DFT results

2H-silicon carbide [#186], at 4 GPa
functional: GW (G₀W₀@PBE)
computed smallest direct gap: 5.038 eV
experimental value: SiC (cubic, F-43m) at ambient pressure: smallest direct gap = 6.0 eV (300 K)

lithium indium oxide [#166]
functional: HSE06
net magnetic moment: 0.00 μB/atom

Cs4ClF3 [Pm-3m]
functional: PBEsol
volume: 31.3 Å³/atom

NaPCO [R3m]
functional: PBEsol
mean electron effective mass: 1.48 m_e